Simulation summary

Compound & Space group & Functional & Remark & Result \\
\hline
triclinic Ag$_2$SrSiSe$_3$S & #1 & r2SCAN and r2SCAN+rVV10 & signs depend on the cell's orientation & electronic contribution to the Pockels coefficient r$_{11}$ -0.67 pm/V; electronic contribution to the Pockels coefficient r$_{43}$ 0.17 pm/V; electronic contribution to the Pockels coefficient r$_{22}$ -0.54 pm/V; electronic contribution to the Pockels coefficient r$_{32}$ 0.17 pm/V; electronic contribution to the Pockels coefficient r$_{53}$ 0.10 pm/V; electronic contribution to the Pockels coefficient r$_{21}$ -0.05 pm/V \\
orthorhombic HgBaS$_2$ & #26 & r2SCAN and r2SCAN+rVV10 & signs depend on the cell's orientation & electronic contribution to the Pockels coefficient r$_{51}$ 0.59 pm/V; electronic contribution to the Pockels coefficient r$_{13}$ 0.61 pm/V; electronic contribution to the Pockels coefficient r$_{23}$ 0.92 pm/V; electronic contribution to the Pockels coefficient r$_{33}$ 2.23 pm/V; electronic contribution to the Pockels coefficient r$_{42}$ 0.91 pm/V \\